First-principles data

According to DFT-r2SCAN, Sc₄Ti₂In₃N₃ (#15) has a unit cell volume (48 atoms) of 774.2 Å³.
According to PET-OMat-S (machine-learned potential), MgRuCo2C (P4/mmm) has a unit cell volume (5 atoms) of 58.39 Å³.